Simulation summary

compound  space group  system  functional  result
Mg2Ni6C  P4/mmm, no. 123  -  r2SCAN  ρλ along the worst axis 72.7 ×10⁻¹⁶ Ω m²
Sc3PdGe3  C2/m  -  r2SCAN  ρλ along the worst axis 34.7 ×10⁻¹⁶ Ω m²
TiIr2In  I4/mmm, no. 139  with the lattice vectors of HfIr2In  HISS  calculated bandgap energy 0.0 eV
Y3NiGa3Si2  P-62m, no. 189  -  optB88-vdW  average DOS within approximately ±0.2 eV of the Fermi level 0.478 states/eV per atom
MgRuPtAl  F-43m, no. 216  -  PBEsol+DMFT  maximum dynamically screened moment of a d shell in the paramagnetic state 0.068 μB; largest unscreened (instantaneous) d-shell local moment 1.337 μB; quasiparticle mass enhancement factor m*/mb 1.129
SrPd2AsP  I4/mmm  -  r2SCAN  shortest Pd–P distance 2.42 Å; shortest Pd–As distance 2.57 Å; shortest Sr–P distance 3.29 Å
SrSnSiO5  C2/c, no. 15  -  GW (G0W0 from r2SCAN)  calculated min. direct gap 6.28 eV; Z_VBM 0.79; quasiparticle weight at the conduction band minimum 0.85; calculated band-gap energy (incl. SOC) 6.06 eV; calculated Eg^dir (with SOC) 6.28 eV
Fm-3m CaS(100) on F-43m GaAs(100)  -  -  r2SCAN+rVV10 with HSE06 band edges  VBM of CaS relative to GaAs -1.95 eV; CBM of CaS relative to GaAs 0.139 eV
FeNiIrZn  I-4m2, no. 119  -  r2SCAN  bare conduction-electron plasma energy Ep 5.46 eV; lowest principal unscreened plasma frequency 4.50 eV; lowest plasmon frequency 14.03 eV; solar absorptivity of the opaque material 39 %; visible light transmittance of a 10 nm film 15 %; hyperbolic spectral bandwidth Δ(ħω) 0.00 eV
ordered Cs0.5Rb0.5Li2Bi  Pmm2, no. 25  -  LDA  CBM effective mass 0.11 m0
pyrite-type ZnO2  -  Cl-for-O substitution, in equilibrium with the host's decomposition products  r2SCAN with HSE06 band edges  formation energy at the VBM for charge state +1 2.10 eV; formation energy at the VBM for charge state 0 2.92 eV; formation energy at the VBM for charge state -1 4.45 eV
HfZr2  P-62m, no. 189  -  r2SCAN  number of electrons outside the atoms per formula unit 0.05
Ag5Au4Sn  P-1  -  r2SCAN  mean atoms-in-molecules (AIM) basin volume for Ag 16.4 Å3; mean atoms-in-molecules (AIM) basin volume for Au 19.8 Å3; mean atoms-in-molecules (AIM) basin volume for Sn 18.0 Å3
Cs2SrPbF6  Fm-3m, no. 225  -  r2SCAN  E_above_hull 18 meV atom⁻¹; cohesive energy of the solid 4.30 eV atom⁻¹; ρ 5.06 g cm⁻³; formation energy per atom including spin-orbit coupling -3.143 eV atom⁻¹
Ga4SnSb2Te  I-42m, no. 121  Na interstitial defect  the study of a defect (r2SCAN+rVV10, against HSE06's band edges)  energy of formation of the defect with the Fermi energy at the gap centre, in the growth limit that favours it 1.24 eV; formation energy of the interstitial with the Fermi level at midgap, referenced to the pure element -0.12 eV
Tl3AsS4 fangite  -  -  r2SCAN+rVV10  mean force-constant self-term for Tl 29 N/m; mean force-constant self-term for As 301 N/m; mean force-constant self-term for S 103 N/m
Sr2NiIn2Sn4  I4/mmm  -  r2SCAN  Sr 4d PDOS at EF (states/eV/Sr atom) 0.32; Ni 3d PDOS at EF (states/eV/Ni atom) 0.58; In 5s PDOS at EF (states/eV/In atom) 0.099; In 5p PDOS at EF (states/eV/In atom) 0.23; Sn 5s PDOS at EF (states/eV/Sn atom) 0.079; Sn 5p PDOS at EF (states/eV/Sn atom) 0.38
cubic Cs2PtCl6(110) on cubic InP(110)  -  -  r2SCAN+rVV10 with HSE06 band edges  VBM of Cs2PtCl6 relative to InP -1.69 eV; CBM of Cs2PtCl6 relative to InP 0.0822 eV
K2UTiSe4  P2/m, no. 10  -  r2SCAN+rVV10  average volume per atom 27 Å³/atom
La2RhTl8  P4/mmm  -  r2SCAN  ρλ along the worst axis 26.5 ×10⁻¹⁶ Ω m²
Y3GaSe4S2  P1, no. 1  (001)-plane biaxial strain: +3.6%  PBE0  calculated bandgap energy 3.1 eV
Ti2Ir3Zn2  C2/m, no. 12  -  r2SCAN  3d-projected electron count per Ti site in the occupied bands 2.9; mean energy of the filled titanium 3d states measured from the Fermi level -2.80 eV; 5d-projected electron count per Ir site in the occupied bands 8.1; mean energy of the filled iridium 5d states measured from the Fermi level -3.14 eV; 3d-projected electron count per Zn site in the occupied bands 10; mean energy of the filled zinc 3d states measured from the Fermi level -7.31 eV
CdZrSi2O7  C2, no. 5  -  HSE06  calculated bandgap energy 5.5 eV
Tl2PbTcCl8  P-1  -  r2SCAN+rVV10 shifted to the HSE06 gap  calculated onset–gap separation (E_onset − E_gap) 0.02 eV; direct-transition absorption onset at α = 10 × 10⁴ cm⁻¹ 2.56 eV; α_direct at λ = 589 nm 0.00 per μm; η_max of an ideal 0.5 μm thick solar cell (direct transitions only) 15.7 %